formula & space group & system & method & result \\
\hline
monoclinic UNpO$_{5}$ & C2/c & - & r2SCAN+U & electrons per atom (filled shells, Np 5f) 3.6; band centre from the valence band top (filled shells, Np 5f) -1.94 eV; electrons per atom (filled shells, O 2p) 4.5; band centre from the valence band top (filled shells, O 2p) -3.43 eV \\
tetragonal KHCl$_{2}$ & I4/mcm & - & r2SCAN meta-GGA & calculated smallest direct gap 6.300 eV \\
NaLiWO4 & I-4 & - & GW (G₀W₀@HSE06) & calculated band gap 7.85 eV \\
Ta3Mo2Pt & P4/mmm & - & r2SCAN meta-GGA & interband ε2 (0.5 eV) 64; interband ε2 (0.75 eV) 40; interband ε2 (1 eV) 42; interband ε2 (1.25 eV) 38; interband ε2 (1.5 eV) 41; interband ε2 (2 eV) 39 \\
orthorhombic HfTaGa & Ima2 & - & r2SCAN meta-GGA & wavelength (dip in reflectance) 520 nm; reflectance (dip in reflectance) 47 % \\
Be2TeSe & I-42d & electrons & r2SCAN + spin-orbit coupling & Seebeck coefficient at 300 K (doping 1e+18 per cm³) -477 μV/K; Seebeck coefficient at 300 K (doping 1e+19 per cm³) -282 μV/K; Seebeck coefficient at 300 K (doping 1e+20 per cm³) -111 μV/K; Seebeck coefficient at 300 K (doping 1e+21 per cm³) -28 μV/K \\
monoclinic CaZnF$_{5}$ & C2/c & using the SrZnF$_{5}$ cell parameters & r2SCAN meta-GGA & lowest optical phonon at the zone centre (negative if imaginary) 77.85 cm⁻¹ \\
tetragonal Mg$_{3}$B$_{7}$O$_{13}$S & I$\bar{4}$c2 & - & r2SCAN meta-GGA & electron mass (in the ab plane) 7.8 m_e; electron mass (along c) 10 m_e \\